Computed values

Formula & Space group & Method & d ln μ/d ln V of the magnetic moment μ & Bulk modulus of elasticity [GPa] \\
\hline
Ba$_{2}$AgAl & R3m, rhombohedral & r2SCAN+rVV10 & -3.09 & 11.6 \\
Sc$_{2}$ZrZn$_{5}$ & I4/mmm, tetragonal & DFT (r2SCAN) & 1.36 & 92.9 \\
Ti$_{4}$GeBi$_{2}$ & I4/mcm, tetragonal & DFT (r2SCAN) & 3.92 & 84.3 \\
Y$_{3}$ScMg & C2/m, monoclinic & DFT (r2SCAN) & 0.69 & 42.7 \\
Fe$_{3}$Ni & P2/m, monoclinic & DFT (r2SCAN) & 0.45 & 188 \\
Ti$_{6}$PtAu & Pm-3, cubic & DFT (r2SCAN) & 3.76 & 153 \\
Fe3Pt & Immm & DFT (r2SCAN) & 0.40 & 197 \\
TaWSe$_{4}$ & P-6m2, hexagonal & r2SCAN+rVV10 & 1.25 & 35.4 \\